| crystal | space group | case | method | remark | result | experiment |
|---|---|---|---|---|---|---|
| orthorhombic ScVCo2Sb2 | Pmn2_1 | - | r2SCAN | - | heat capacity at constant volume (50 K) 26.4 J/(mol K); heat capacity at constant volume (100 K) 78.0 J/(mol K); heat capacity at constant volume (200 K) 123.6 J/(mol K); heat capacity at constant volume (298 K) 136.8 J/(mol K); heat capacity at constant volume (600 K) 146.4 J/(mol K); heat capacity at constant volume (1000 K) 148.2 J/(mol K) | - |
| orthorhombic cesium hypophosphite (CsH2PO2) | Pnma | - | r2SCAN | - | vibrational entropy at 50 K 36.0 J/(mol K); vibrational entropy at 100 K 75.6 J/(mol K); vibrational entropy at 200 K 125.4 J/(mol K); vibrational entropy at 298 K 158.4 J/(mol K); vibrational entropy at 600 K 229.2 J/(mol K); vibrational entropy at 1000 K 292.2 J/(mol K) | - |
| Lu6IrO12 | R-3 | - | r2SCAN | - | heat capacity at constant volume (50 K) 74 J/(mol K); heat capacity at constant volume (100 K) 169 J/(mol K); heat capacity at constant volume (200 K) 304 J/(mol K); heat capacity at constant volume (298 K) 374 J/(mol K); heat capacity at constant volume (600 K) 445 J/(mol K); heat capacity at constant volume (1000 K) 462 J/(mol K) | - |
| tetragonal PtRhNiAl3 | P4mm | -2.4% [110] uniaxial strain | PBEsol+DMFT | - | γ 4.458 mJ/(mol K²) | - |
| Rh3PdGe4 | Pm | - | r2SCAN | - | convex hull distance ΔE_hull 0.0 meV atom⁻¹; cohesive energy 5.04 eV/atom; DOS(EF) 0.27 per eV per atom; γ_band 5.04 mJ/(mol K²); ρ 9.53 g cm⁻³ | - |
| hexagonal Ru3Co | P6_3/mmc | (10-10) facet, film thickness 9.1 Å | PBEsol+DMFT | - | γ 26.616 mJ/(mol K²) | - |
| T′-La2PdO4 | - | - | PBEsol+DMFT | - | γ 1.652 mJ/(mol K²) | - |
| orthorhombic Ca3MgAu3 | Cmcm | - | r2SCAN | - | convex hull distance ΔE_hull 40 meV atom⁻¹; cohesive energy 3.34 eV/atom; DOS(EF) 0.54 per eV per atom; γ_band 8.96 mJ/(mol K²); ρ 7.05 g cm⁻³; energy of formation including the spin-orbit interaction -0.753 eV/atom | - |
| PdPt4S8 | R-3m | - | r2SCAN | - | vibrational entropy at 50 K 40 J/(mol K); vibrational entropy at 100 K 117 J/(mol K); vibrational entropy at 200 K 264 J/(mol K); vibrational entropy at 298 K 373 J/(mol K); vibrational entropy at 600 K 586 J/(mol K); vibrational entropy at 1000 K 750 J/(mol K) | - |
| MgNiGe | I4/mmm | - | r2SCAN | - | convex hull distance ΔE_hull 29 meV atom⁻¹; cohesive energy 3.75 eV/atom; DOS(EF) 0.55 per eV per atom; γ_band 3.90 mJ/(mol K²); ρ 5.54 g cm⁻³ | - |
| Ni0.36Fe0.33Si0.17B0.14 metallic glass | - | - | r2SCAN | a learned potential made the glass | lattice vibrational entropy at 300 K 3.10 k_B per atom; ZPVE 47.5 meV atom⁻¹ | - |
| CeAuSi | P-6m2 | - | r2SCAN | - | convex hull distance ΔE_hull 16 meV atom⁻¹; cohesive energy 4.88 eV/atom; DOS(EF) 0.67 per eV per atom; γ_band 4.74 mJ/(mol K²); ρ 8.92 g cm⁻³ | - |
| tetragonal ordered ScIn0.5Al0.5 | I4/mmm | - | r2SCAN | - | convex hull distance ΔE_hull 17 meV atom⁻¹; cohesive energy 4.01 eV/atom; DOS(EF) 0.53 per eV per atom; γ_band 2.48 mJ/(mol K²); ρ 4.63 g cm⁻³ | - |
| trigonal niobium subcarbide | P-3m1 | - | PBEsol with the coupling to phonons | - | Sommerfeld constant γ 4.44 mJ/(mol K²) | NbC0.5 (alloy, orthorhombic): Sommerfeld coefficient 0.839 mJ/(mol K²) |
| Hf3TiPt2N | Immm | - | r2SCAN | - | convex hull distance ΔE_hull 106 meV atom⁻¹; cohesive energy 6.94 eV/atom; DOS(EF) 0.39 per eV per atom; γ_band 6.44 mJ/(mol K²); ρ 13.7 g cm⁻³; energy of formation including the spin-orbit interaction -1.236 eV/atom | - |
| tetragonal Sr6Bi3O2 | I4/mmm | - | r²SCAN+rVV10 | - | vibrational entropy at 50 K 77 J/(mol K); vibrational entropy at 100 K 192 J/(mol K); vibrational entropy at 200 K 352 J/(mol K); vibrational entropy at 298 K 454 J/(mol K); vibrational entropy at 600 K 641 J/(mol K); vibrational entropy at 1000 K 780 J/(mol K) | - |
| rhombohedral Zr2Co3Al | R-3m | - | PBEsol+DMFT | - | γ 14.712 mJ/(mol K²) | - |
| amorphous Ta57Ti43 oxide | - | - | r²SCAN+rVV10 | a learned potential made the glass | lattice vibrational entropy at 300 K 2.31 k_B per atom; ZPVE 72.9 meV atom⁻¹ | - |
| cubic NiRhPdGa | F-43m | biaxial ε∥ = -1%, (001) plane | PBEsol+DMFT | - | γ 33.848 mJ/(mol K²) | - |
| LaAg2Al10 | Fmmm | - | r2SCAN | - | convex hull distance ΔE_hull 47 meV atom⁻¹; cohesive energy 3.65 eV/atom; DOS(EF) 0.35 per eV per atom; γ_band 10.8 mJ/(mol K²); ρ 4.45 g cm⁻³ | - |
| rhombohedral ordered Ba0.5Ca0.5Te | R-3m | - | r²SCAN+rVV10 | - | heat capacity at constant volume (50 K) 26.4 J/(mol K); heat capacity at constant volume (100 K) 41.2 J/(mol K); heat capacity at constant volume (200 K) 47.4 J/(mol K); heat capacity at constant volume (298 K) 48.8 J/(mol K); heat capacity at constant volume (600 K) 49.6 J/(mol K); heat capacity at constant volume (1000 K) 49.8 J/(mol K) | - |
| tetragonal Ni4Zn | I4/m | - | PBEsol+DMFT | - | γ 56.10 mJ/(mol K²) | - |
| orthorhombic Li4Th3Sn4 | Immm | - | r2SCAN | - | convex hull distance ΔE_hull 0.0 meV atom⁻¹; cohesive energy 3.97 eV/atom; DOS(EF) 0.37 per eV per atom; γ_band 9.7 mJ/(mol K²); ρ 7.63 g cm⁻³; energy of formation including the spin-orbit interaction -0.596 eV/atom | - |
| orthorhombic TiFeSi | Amm2 | - | r2SCAN | - | convex hull distance ΔE_hull 0.0 meV atom⁻¹; cohesive energy 5.32 eV/atom; DOS(EF) 0.45 per eV per atom; γ_band 3.18 mJ/(mol K²); ρ 5.53 g cm⁻³ | TiFeSi (ordered Fe2P-type superstructure, orthorhombic, Ima2): density 5.57 g/cm³ (directly measured density) |
| MnPd3In2 | Cmmm | - | r2SCAN | - | convex hull distance ΔE_hull 14 meV atom⁻¹; cohesive energy 3.94 eV/atom; DOS(EF) 0.31 per eV per atom; γ_band 4.44 mJ/(mol K²); ρ 10.04 g cm⁻³ | - |
| A15 V3Au | Pm-3n | biaxial ε∥ = -0.75%, (111) plane | PBEsol+DMFT | - | γ 37.480 mJ/(mol K²) | - |
| orthorhombic BaMg2Ag3 | Cmcm | - | r2SCAN | - | convex hull distance ΔE_hull 24 meV atom⁻¹; cohesive energy 2.56 eV/atom; DOS(EF) 0.49 per eV per atom; γ_band 6.90 mJ/(mol K²); ρ 5.62 g cm⁻³ | - |
| hexagonal Zr2PdAl3 | P6_3/mmc | - | r2SCAN | - | convex hull distance ΔE_hull 0.0 meV atom⁻¹; cohesive energy 5.13 eV/atom; DOS(EF) 0.50 per eV per atom; γ_band 7.02 mJ/(mol K²); ρ 5.91 g cm⁻³ | - |
| Tl4Ce3MnSe8 | R-3m | - | r²SCAN+rVV10 | - | convex hull distance ΔE_hull 22 meV atom⁻¹; cohesive energy 4.30 eV/atom; DOS(EF) 0.89 per eV per atom; γ_band 33.6 mJ/(mol K²); ρ 6.86 g cm⁻³ | - |
| orthorhombic UNbO5 | Pbcm | element: O | harmonic phonons (r²SCAN, with PBEsol+U's Born charges) | - | upper edge divided by lower edge of the lowest-frequency gap in the r2SCAN phonon spectrum (set to 1 without a gap) 1; zero-point energy EZP from r2SCAN phonons 62.4 meV atom⁻¹; r2SCAN phonon entropy Sph(298 K) 150.5 J/(mol K); Cv (r2SCAN, harmonic, T = 298 K) 137.9 J/(mol K); average vibrational frequency of O (r2SCAN) 390 cm^-1; O-sublattice mean force constant at the r2SCAN level 190 N/m | - |
| orthorhombic LaCuGa4 | Cmcm | - | r2SCAN | - | convex hull distance ΔE_hull 81 meV atom⁻¹; cohesive energy 3.65 eV/atom; DOS(EF) 0.33 per eV per atom; γ_band 4.68 mJ/(mol K²); ρ 7.09 g cm⁻³ | - |
| Tutton salt Tl2Mn(SO4)2·6H2O | - | - | r²SCAN+U+rVV10 | - | vibrational entropy at 50 K 93 J/(mol K); vibrational entropy at 100 K 211 J/(mol K); vibrational entropy at 200 K 400 J/(mol K); vibrational entropy at 298 K 552 J/(mol K); vibrational entropy at 600 K 896 J/(mol K); vibrational entropy at 1000 K 1203 J/(mol K) | - |